{"compound": "Sn3P4", "space_group": "P-43m", "method": "OFR2", "calculated band gap [eV]": 0.92}
{"compound": "InAlTeSe2", "space_group": "Cm", "system": "at the lattice parameters of InAlTeS2", "method": "r2SCAN+D3(BJ)", "mean electron effective mass [electron masses]": 0.46}
{"compound": "Zr3Fe2In3", "space_group": "P-62m", "method": "DFT-r2SCAN", "states at the Fermi level per eV per atom of its element (Zr 4d)": 0.47, "states at the Fermi level per eV per atom of its element (Fe 3d)": 0.46, "states at the Fermi level per eV per atom of its element (In 5s)": 0.022, "states at the Fermi level per eV per atom of its element (In 5p)": 0.18}
{"compound": "Mg6HgCd2", "space_group": "P-62m", "method": "DFT-r2SCAN", "states at the Fermi level [per eV per atom]": 0.28}
{"compound": "(0001) Sr10(PO4)6S surface", "space_group": "P-3", "system": "Sr termination above 3 O", "method": "DFT-r2SCAN", "tensile surface stress averaged over directions [N/m]": 0.4}
{"compound": "bismuth pyrotitanate (Bi2Ti2O7)", "space_group": "I-42d", "system": "gap: G0W0, wavelength: 248, period: 100, width: 30, height: 150", "method": "Meep, on r2SCAN with the gap of G₀W₀@r2SCAN", "wire-grid extinction ratio at 248 nm [dB]": 42.8, "wire-grid transmittance at 248 nm [%]": 31}
{"compound": "SrAgSeBr", "space_group": "R-3m", "method": "DFT-HSE06", "calculated band gap [eV]": 2.49}
{"compound": "BaSrSeSO8", "space_group": "P3m1", "method": "DFT-r2SCAN", "remark": "doubtful", "hole mass (harmonic mean over directions) [m_e]": 2.824}
{"compound": "CsK2TaPo4", "space_group": "I-42m", "method": "r2SCAN+rVV10", "mean Bader basin volume (Cs) [Å³]": 39.8, "mean Bader basin volume (K) [Å³]": 24.6, "mean Bader basin volume (Ta) [Å³]": 20.8, "mean Bader basin volume (Po) [Å³]": 58.5}
{"compound": "C12H8O3S", "space_group": "P-1", "method": "r2SCAN+rVV10", "field gradient Vzz (S) [×10²¹ V/m²]": -0.86, "field gradient's asymmetry (S)": 0.77, "quadrupole coupling size (S) [MHz]": 1.45, "highest NQR line (S) [MHz]": 0.793}
{"compound": "Li4HF3", "space_group": "Pm-3m", "system": "sheared by +0.75% between the [110] and [001] axes", "method": "DFT-r2SCAN", "lowest optical phonon at the zone centre (negative if imaginary) [cm⁻¹]": 246.1, "mean electronic relative permittivity": 2.226, "long-wavelength refractive index (mean over directions)": 1.492}
{"compound": "(001) Cs2YbCl4 surface", "space_group": "I4/mmm", "system": "Cl termination above Cs, from the bulk band edges", "method": "r2SCAN+rVV10", "remark": "The ionisation energy lies outside the usual range, so it may be wrong", "surface electron affinity [eV]": 0.88}